First-principles data

## CaSc4Sb5 in No. 71
r2SCAN+rVV10 results
principal component of the electric field gradient at the calcium site: -1.50 ×10²¹ V/m²
quadrupole asymmetry parameter for calcium: 0.04
Ca quadrupolar coupling constant CQ (absolute value): 1.48 MHz
maximum calcium nuclear quadrupole resonance (NQR) frequency: 0.316 MHz

## CrTa2S6 in C2/m
r2SCAN+rVV10 results
energy above the hull (EAH): 95 meV atom⁻¹
cohesive energy per atom: 5.35 eV/atom
crystallographic density Dx: 5.69 g/cm3
DFT+SOC formation energy: -1.027 eV/atom

## CsScPuBr6 in No. 5
r2SCAN+rVV10 results
calculated minimum vertical gap between the valence and conduction bands: 0.45 eV
calculated band gap with SOC: 0.36 eV

## PbCd3S3Se in No. 160, at a pressure of 6 GPa
hybrid DFT (HSE06) results
lattice constant a: 4.097 Å
c-axis lattice parameter: 42.91 Å
crystallographic density Dx: 5.748 g/cm3
average nearest-neighbor distance: 2.524 Å
min. Cd–1NN distance: 2.479 Å
maximum distance from Cd to its first-shell neighbors: 2.568 Å

## SrNi2Rh3 in No. 191
DFT (r2SCAN) results
volume: 16.1 Å³/atom

## LuI3 in R-3
r2SCAN+rVV10 results
effective mass of electrons: 1.30 m0

## InPS4 in No. 82, vacant S site (VS)
r2SCAN with HSE06 band edges results
remark: further charges may be stable
E(2+/0) - E_VBM: 0.87 eV
E_CBM - E(2+/0): 2.63 eV
E(0/−) - E_VBM: 2.38 eV
E_CBM - E(0/−): 1.11 eV
E(−/2−) - E_VBM: 2.57 eV
E_CBM - E(−/2−): 0.92 eV

## beta-magnesium silver antimonide in No. 129, (100) plane strained biaxially by +0.75%
SCAN+rVV10 results
D(E) averaged from about 0.2 eV below to about 0.2 eV above EF: 0.118 states/eV per atom
strain energy: 0.938 meV atom⁻¹
mean biaxial stress (tension positive): 0.946 GPa

## Ir3Ge2 in Cmcm
DFT (r2SCAN) results
ρλ along the worst axis: 50.7 ×10⁻¹⁶ Ω m²

## tetragonal Hf2Si (101) on orthorhombic MgGeN2 (100)
r2SCAN+rVV10 with HSE06 band edges results
remark: this method failed a lab check: a barrier's change between two metals on one substrate
barrier height ΦBn: 1.63 eV
barrier height ΦBp: 2.54 eV

## Li2CaMgBr6 in No. 146
DD-RSH-CAM results
calculated smallest direct gap: 6.963 eV

## Cd3(SH)S2Cl(001) slab in No. 15
DFT (r2SCAN) results
remark: about 1.0 eV less on a face of like energy
surface semi-local DFT ionization potential (IP): 7.33 eV
surface χ (semilocal DFT): 5.15 eV

## L10 CuAu
DFT (r2SCAN) results
remark: has imaginary modes
lowest phonon frequency ω_min (imaginary shown as negative): -18 cm^-1
highest lattice vibrational frequency: 202 cm^-1

## B2 PdAl in Pm-3m
AM05 results
lattice constant a: 3.040 Å
observed: a = 3.036 Å (CsCl type, high-temperature form)

## RbKAg2Se2 in No. 164
DFT (PBEsol) results
remark: doubtful: the gap is so narrow that the bands may be crossed or inverted
calculated band-gap energy: 0.05 eV

## Ru2ZrAl in Fm-3m
DFT (r2SCAN) results
electronic density of states at the Fermi level N(EF): 0.82 per eV per atom